[r2SCAN] tetragonal Ti4FeCo3 [P4/mmm]: Ti 3d projected DOS at the Fermi level (states/eV per Ti atom) = 0.61, Fe 3d projected DOS at the Fermi level (states/eV per Fe atom) = 0.30, Co 3d projected DOS at the Fermi level (states/eV per Co atom) = 0.19
[r2SCAN] tetragonal Ca2Mg5P3N2 [I4/mmm]: Ca 3d projected DOS at the Fermi level (states/eV per Ca atom) = 0.11, P 3p projected DOS at the Fermi level (states/eV per P atom) = 0.90, N 2p projected DOS at the Fermi level (states/eV per N atom) = 0.51
[r2SCAN] tetragonal MnAu2Zn5 [I4/mmm]: Mn 3d projected DOS at the Fermi level (states/eV per Mn atom) = 0.75, Au 5d projected DOS at the Fermi level (states/eV per Au atom) = 0.054, Zn 3d projected DOS at the Fermi level (states/eV per Zn atom) = 0.007
[r2SCAN] orthorhombic Sc5Au6Al [Immm]: Sc 3d projected DOS at the Fermi level (states/eV per Sc atom) = 0.76, Au 5d projected DOS at the Fermi level (states/eV per Au atom) = 0.082, Al 3p projected DOS at the Fermi level (states/eV per Al atom) = 0.48
[r2SCAN] Ca2Mg [P4/mmm]: Ca 3d projected DOS at the Fermi level (states/eV per Ca atom) = 0.84
[r²SCAN+U] monoclinic Ba2Pr2Co4O11 [P2/m]: Ba 5d projected DOS at the Fermi level (states/eV per Ba atom) = 0.003, Pr 5d projected DOS at the Fermi level (states/eV per Pr atom) = 0.008, Co 3d projected DOS at the Fermi level (states/eV per Co atom) = 0.17, O 2p projected DOS at the Fermi level (states/eV per O atom) = 0.11
[r2SCAN] tetragonal Mg4In4Sn5 [I4/m]: In 5s projected DOS at the Fermi level (states/eV per In atom) = 0.15, In 5p projected DOS at the Fermi level (states/eV per In atom) = 0.32, Sn 5s projected DOS at the Fermi level (states/eV per Sn atom) = 0.085, Sn 5p projected DOS at the Fermi level (states/eV per Sn atom) = 0.45
[r2SCAN] rhombohedral Y2Ni16Ga [R3m]: Y 4d projected DOS at the Fermi level (states/eV per Y atom) = 0.29, Ni 3d projected DOS at the Fermi level (states/eV per Ni atom) = 1.10, Ga 4s projected DOS at the Fermi level (states/eV per Ga atom) = 0.12, Ga 4p projected DOS at the Fermi level (states/eV per Ga atom) = 0.23